Computed values

We ran r2SCAN on shcherbinaite (V2O5) and found that its shear modulus is 35 GPa and its modulus of elasticity is 88 GPa. We ran strained cells' stresses (r2SCAN+rVV10) on Ba3Bi2 [Pnma] (temperature: 300, bands: hse06, carriers: holes, doping: 19) and found that its longitudinal elastic modulus (AMSET input) is 42 GPa. When Y3In4 [R-3] is calculated with r2SCAN, the 4d-projected local density of states at the Fermi level per eV per yttrium atom is 0.92, the 5s-projected local density of states at the Fermi level per eV per indium atom is 0.044 and the 5p-projected local density of states at the Fermi level per eV per indium atom is 0.39. When RbCuRuCl6 [C2] is calculated with r2SCAN+rVV10, the average volume per atom is 27.0 A^3/atom. When clinopyroxene MgGeO3 [C2/c] is calculated with r2SCAN, the thermal expansion contribution to the band gap temperature coefficient at room temperature is -0.10 meV/K, the lattice expansion contribution to the zero-point renormalization of the band gap is -41 meV and the thermal expansion contribution to the band gap renormalization at room temperature (including zero-point expansion) is -56 meV. When the (121) facet of orthorhombic perovskite ScCrO3 (outermost layer O, subsurface 2 O, O, O, Sc and Sc, from the bulk band edges) is calculated with r2SCAN+U, the surface ionization energy is 6.20 eV. When Sr3Ga2NbO9 [P-3m1] is calculated with HSE06, the max abs(m) in O atomic spheres is 0.31 μ_B. We ran r2SCAN with HSE06 band edges on Tm_La in perovskite LaTmO3 (remark: further charges may be stable; 4f levels left out) and found that its E(+/0) - E_VBM is 0.79 eV, its E_CBM - E(+/0) is 5.66 eV, its E(0/2-) - E_VBM is 5.56 eV and its E_CBM - E(0/2-) is 0.89 eV. When electrons in β-CuI [P-3m1] is calculated with r2SCAN with spin–orbit coupling, the Seebeck coefficient at 600 K and a carrier concentration of 1e+18 cm⁻³ is -411 μV/K, the Seebeck coefficient at 600 K and a carrier concentration of 1e+19 cm⁻³ is -221 μV/K and the Seebeck coefficient at 600 K and a carrier concentration of 1e+20 cm⁻³ is -82 μV/K. When antifluorite Mg2C (temp. 600 K) is calculated with r2SCAN, the phonon frequency at which cumulative κ_lat reaches 50% of the total is 179 cm⁻¹ and the phonon frequency at which cumulative κ_lat reaches 90% of the total is 349 cm⁻¹. When Ca7Pt2Ag2 [Imm2] is calculated with r2SCAN, the real permittivity ε′ at 633 nm is -11 and the dielectric loss factor ε″ at 633 nm wavelength is 8.1. We ran r2SCAN+rVV10 shifted to the HSE06 gap on LiGaP2Se6 [P-31c] and found that its n(E ⊥ c) at 589 nm is 3.30 and its refractive index at 589 nm for light polarized along c is 2.65.